{"compound": "hexagonal LiSrSb", "space_group": "P-6m2", "method": "rSCAN", "volume of the conventional unit cell (Z = 1) [Å³]": 86.66}
{"compound": "orthorhombic zinc diarsenide", "space_group": "Pna21", "method": "DFT-PBEsol", "volume of the conventional unit cell [Å³]": 277.2, "number of formula units Z": 4}
{"compound": "orthorhombic Be2CuScTe4", "space_group": "Ama2", "method": "DFT (r2SCAN)", "volume of the conventional unit cell [Å³]": 850.7, "number of atoms in the cell": 32}
{"compound": "HfZr2SiO8", "space_group": "Pmm2", "method": "DFT-PBEsol", "volume of the conventional unit cell (Z = 1) [Å³]": 125.9}
{"compound": "trigonal titanium(IV) oxide", "space_group": "P3221", "method": "PET-OMAD-S (machine-learned potential)", "volume of the conventional unit cell (Z = 3) [Å³]": 176.4, "volume per atom [Å³]": 19.60}
{"compound": "rutile-type zirconium(IV) oxide", "space_group": "P42/mnm", "method": "rigid-ion Morse (force field)", "volume of the conventional unit cell (6 atoms) [Å³]": 76.77}
{"compound": "orthorhombic Ni3SbAs", "space_group": "Amm2", "method": "DFT (r2SCAN)", "volume of the conventional unit cell [Å³]": 143.1, "number of atoms in the cell": 10}
{"compound": "cubic double perovskite Ba2UZnO6", "method": "hybrid DFT (HSE06)", "volume of the conventional unit cell [Å³]": 590.7, "number of formula units Z": 4, "volume per atom [Å³]": 14.77}
{"compound": "GaAlI4", "space_group": "I41/a", "method": "hybrid DFT (HSE06)", "volume of the conventional unit cell [Å³]": 1273, "number of formula units Z": 4, "volume per atom [Å³]": 53.04}
{"compound": "orthorhombic ordered CdS0.75Se0.25", "space_group": "Pmmm", "method": "MACE-MPA-0 (machine-learned potential)", "volume of the conventional unit cell (8 atoms) [Å³]": 172.6}
{"compound": "tetragonal BaAuZn2Ge", "space_group": "I4mm", "method": "DFT (r2SCAN)", "volume of the conventional unit cell (Z = 2) [Å³]": 220.4, "volume per atom [Å³]": 22.04}
{"compound": "Ca6CuPdGa6Sn4", "space_group": "P-62m", "method": "DFT (r2SCAN)", "volume of the conventional unit cell [Å³]": 408.9, "number of atoms in the cell": 18}
{"compound": "copper(II) aluminate spinel", "method": "DFT-PBEsol", "volume of the conventional unit cell [Å³]": 528.1, "number of formula units Z": 8, "volume per atom [Å³]": 9.430}
{"compound": "YCu3Zn2", "space_group": "Cmmm", "method": "DFT (r2SCAN)", "volume of the conventional unit cell [Å³]": 183.3, "number of formula units Z": 2}
{"compound": "tetragonal AuCu2Ag", "space_group": "I-4m2", "method": "EAM (force field)", "volume of the conventional unit cell (Z = 2) [Å³]": 117.4}
{"compound": "monoclinic Sr4SiGe3F4", "space_group": "Pm", "method": "hybrid DFT (HSE06)", "volume of the conventional unit cell [Å³]": 249.5, "number of formula units Z": 1}
{"compound": "monoclinic LiSrCaMg2AlN4", "space_group": "P21/m", "method": "DFT (r2SCAN)", "volume of the conventional unit cell (40 atoms) [Å³]": 515.2, "volume per atom [Å³]": 12.88}
{"compound": "trigonal YScCu2Ga2", "space_group": "P-3m1", "method": "hybrid DFT (HSE06)", "volume of the conventional unit cell (6 atoms) [Å³]": 108.6}
{"compound": "trigonal CrGa2Te4", "space_group": "P-3m1", "method": "r2SCAN+rVV10", "volume of the conventional unit cell [Å³]": 206.5, "number of atoms in the cell": 7}
{"compound": "tetragonal La4Al2O", "space_group": "I4/mmm", "method": "r2SCAN+D3(BJ)-ATM", "volume of the conventional unit cell (14 atoms) [Å³]": 399.1, "volume per atom [Å³]": 28.51}
{"compound": "armstrongite (CaZrSi6O15·2H2O)", "method": "DFT (r2SCAN)", "volume of the conventional unit cell (116 atoms) [Å³]": 1494, "volume per atom [Å³]": 12.88}
{"compound": "Co2CuSnGe", "space_group": "Pmma", "method": "DFT-PBEsol", "volume of the conventional unit cell [Å³]": 136.7, "number of formula units Z": 2}
{"compound": "monoclinic AcCBr", "space_group": "C2/m", "method": "optB86b-vdW", "volume of the conventional unit cell [Å³]": 327.2, "number of formula units Z": 4, "volume per atom [Å³]": 27.27}
{"compound": "orthorhombic TbMnBC", "space_group": "Pnma", "method": "DFT-PBE", "volume of the conventional unit cell (16 atoms) [Å³]": 194.6}
{"compound": "tetragonal TiTaC2", "space_group": "P4/mmm", "method": "DFT-PBEsol", "volume of the conventional unit cell (Z = 1) [Å³]": 41.85, "volume per atom [Å³]": 10.46}
{"compound": "triclinic Mn3O2(PO4)2", "space_group": "P-1", "method": "DFT (r2SCAN)", "volume of the conventional unit cell (Z = 1) [Å³]": 162.6}
{"compound": "rhombohedral YGa15As12P4", "space_group": "R3m", "method": "r2SCANh", "volume of the conventional unit cell (hexagonal axes, Z = 3) [Å³]": 2170}
{"compound": "monoclinic CsCuSe4", "space_group": "P21", "method": "DFT (r2SCAN)", "volume of the conventional unit cell [Å³]": 374.8, "number of atoms in the cell": 12}
{"compound": "tetragonal ZrSi4C5", "space_group": "I-4", "method": "PET-OMAD-S (machine-learned potential)", "volume of the conventional unit cell [Å³]": 228.0, "number of atoms in the cell": 20}
{"compound": "tetragonal Lu4HfN4", "space_group": "I4/m", "method": "PET-OMat-S (machine-learned potential)", "volume of the conventional unit cell [Å³]": 262.4, "number of atoms in the cell": 18}
{"compound": "trigonal Ho2Rh3Ga", "space_group": "P-3m1", "method": "DFT (r2SCAN)", "volume of the conventional unit cell [Å³]": 207.8, "number of formula units Z": 2, "volume per atom [Å³]": 17.32}
{"compound": "cubic TiPt2Al", "space_group": "Fm-3m", "method": "PET-OMAD-S (machine-learned potential)", "volume of the conventional unit cell [Å³]": 239.0, "number of atoms in the cell": 16}